DFT results

At the r2SCAN level, Y₄Mg (space group I4/mmm) shows a volume of the unit cell (10 atoms) of 311.8 Å³. According to GFN1-xTB (tight binding), Ga2PAs (space group Pmn21) has a volume of the unit cell of 185.6 Å³ and a number of formula units Z of 2. According to r2SCAN, Ag₂HfO₃ (space group P6₃) has a volume of the unit cell of 359.3 Å³ and a number of formula units Z of 4. According to HSE06, Mg4Ga4P3N (space group I4mm) has a volume of the unit cell of 429.8 Å³, a number of formula units Z of 2 and a volume per atom of 17.91 Å³. At the MACE-MPA-0 (a learned potential that was trained on PBE), at its own relaxed structure and not DFT's level, PrPt2 (space group Fd-3m) shows a volume of the unit cell of 481.4 Å³ and a number of formula units Z of 8. According to WC, Ba3Mg3SbAs2H3 (space group R3) has a volume of the unit cell (hexagonal axes, 36 atoms) of 814.6 Å³. At the EAM (force field) level, gamma′-TaCo₃ shows a volume of the unit cell of 49.33 Å³, a number of formula units Z of 1 and a volume per atom of 12.33 Å³. At the r2SCAN level, La₁₀Dy₂Al₃Sn (space group Pm) shows a volume of the unit cell of 488.2 Å³ and a number of atoms in the cell of 16. At the r2SCAN level, Nb₃O₇ (space group I4̄m2) shows a volume of the unit cell (20 atoms) of 273.0 Å³. At the r²SCAN+rVV10 level, K₂AtCl (space group R3̄m) shows a volume of the unit cell (hexagonal axes, 12 atoms) of 451.7 Å³. At the r2SCAN level, Zr₅Pb₃ (space group P6₃/mcm) shows a volume of the unit cell of 377.9 Å³ and a number of formula units Z of 2. At the r²SCAN+D4 level, Sb₂Se₂S (space group R3̄m) shows a volume of the unit cell (hexagonal axes, 15 atoms) of 395.4 Å³ and a volume per atom of 26.36 Å³. At the PBE level, LaZn2InAs (space group P4/nmm) shows a volume of the unit cell of 223.3 Å³ and a number of formula units Z of 2. According to PET-OMat-S (machine-learned potential), Ga₃P₂Sb (space group P3m1) has a volume of the unit cell of 142.5 Å³ and a number of atoms in the cell of 6. At the vdW-DF3-opt1 level, V₆Al₂C (space group Immm) shows a volume of the unit cell of 229.2 Å³ and a number of atoms in the cell of 18. At the PBEsol level, Al₂PAs (space group P4̄m2) shows a volume of the unit cell of 86.83 Å³, a number of atoms in the cell of 4 and a volume per atom of 21.71 Å³.